First-principles data

Within r2SCAN+rVV10, CsZnScTe3 in #63 is found to have a total magnetic moment of 0.00 μB/formula unit.

Na3Li2Ni3N3 in #189 was studied in r2SCAN, where its magnetic moment equals 0.00 μB per formula unit.

Pb2RuTaO6 in P4/mmm was studied in HSE12s (remark: another spin order may be lower), where its net moment equals 1.0 μB/formula unit.

A15 V3Au was studied in PBEsol (remark: the magnetic order is undecided), where its magnetic moment per formula unit equals 0.6 μB.

Within r2SCAN, BiAlO3 in Cm is found to have a total magnetic moment per formula unit of 0.00 μB.

La2Ni3MnSi4 in #115 was studied in LDA (remark: another spin order may be lower), where its total spin moment per formula unit equals 2.17 μB.

Na2ZrF6 (disodium hexafluorozirconate) in #14 was studied in PBE0, where its magnetic moment equals 0.00 μB per formula unit.

BaSrCuAlO3Te in P4/nmm was studied in HSE06+D3, where its magnetic moment per formula unit equals 0.00 μB.

MoSn3As6 in #12 was studied in r2SCAN+rVV10, where its net magnetic moment equals 0.00 μB/formula unit.

Within r2SCAN+rVV10, LaTeI in #14 is found to have a magnetic moment per formula unit of 0.00 μB.

Within r2SCAN+rVV10, orthorhombic perovskite cesium lead trichloride is found to have a magnetic moment of 0.00 μB per formula unit.

Within r2SCAN+rVV10, TcClF3 in #65 is found to have a net magnetic moment of 0.00 μB per formula unit.

Ba2InNbO6 (barium indium niobate) in #225 was studied in r2SCANh, where its total spin moment per formula unit equals 0.00 μB.

Within r2SCAN, BaCuN in #131 is found to have a magnetic moment of 0.00 μB per formula unit.

Ca2Pd3Cu in R-3m was studied in r2SCAN, where its total spin moment equals 0.00 μB/formula unit.

Within PBE, Fe2CoNi5 in #123 (remark: another spin order may be lower) is found to have a total magnetic moment of 10.34 μB/formula unit.